InGaN2 (space group I-42d) | DFT (r2SCAN) | highest linear electro-optical (Pockels) coefficient 1.85 pm/V | max. electro-optic FOM (n³r) 34.1 pm/V | highest n³r normalized by the relative permittivity in the field direction 2.84 pm/V